Computed values

Task: estimate the r2SCAN+U+rVV10 result for the lithium tungsten chloride LiWCl6 (P1).
Answer: spontaneous magnetization 0.031 T

Q: What does r²SCAN give for DyRe2 (P63/mmc)?
A: The bare plasma frequency ω_pl is 4.00 eV, the Fermi-surface rms average of v_F is 4.00 ×10⁵ m/s, the ρ_0 × λ is 13.5 ×10⁻¹⁶ Ω m², the minimum plasma frequency is 3.85 eV, the maximum plasma energy ħω_p is 4.29 eV and the ρ × λ (best axis) is 11.3 ×10⁻¹⁶ Ω m².

Q: What does r²SCAN give for the calcium copper iridium oxide Ca3CuIrO6 (C2/c)?
A: The B_0 is 118 GPa.

Q: What does r2SCAN+rVV10 give for the barium gold phosphide Ba8AuP5 (I-4)?
A: The Ba–P nearest-neighbor distance is 3.15 angstrom and the Ba–Au nearest-neighbor distance is 3.39 angstrom.

Q: What does r2SCAN + spin-orbit coupling give for electrons in Mg2ScO2(BO3) (Pbam)?
A: The peak relaxation-time-normalized power factor at 300 K is 13 ×10¹⁰ W/(m K² s), the peak relaxation-time-normalized power factor at 600 K is 34 ×10¹⁰ W/(m K² s) and the peak relaxation-time-normalized power factor at 900 K is 46 ×10¹⁰ W/(m K² s).

Task: estimate the r2SCAN+rVV10 result for the potassium sodium zinc arsenide K2Na2ZnAs2 (R-3m).
Answer: K 3p orbital occupancy per atom 6.0, mean energy of the filled potassium 3p states measured from the valence band edge -14.25 eV, Zn 3d orbital occupancy per atom 9.9, mean energy of the filled zinc 3d states measured from the valence band edge -6.74 eV, As 4s orbital occupancy per atom 1.8 and mean energy of the filled arsenic 4s states measured from the valence band edge -9.50 eV

Q: What does r²SCAN give for Ti6PtCd intermetallic (Pm-3)?
A: The ρ_calc is 7.40 g cm⁻³, the signed distance to the hull of all other phases (positive above) is 53 meV atom⁻¹, the cohesive energy is 4.68 eV per atom and the electronic DOS g(E_F) is 1.05 per eV per atom.

Task: estimate the GGA-PBEsol result for BaRh3Al2 intermetallic (P6/mmm).
Answer: DOS near E_F (about ±0.2 eV) 0.400 states/eV per atom, G_Hill 55.34 GPa, E_VRH 144.4 GPa, elastic tensor component C11 192.2 GPa, elastic tensor component C12 55.64 GPa and elastic tensor component C13 111.6 GPa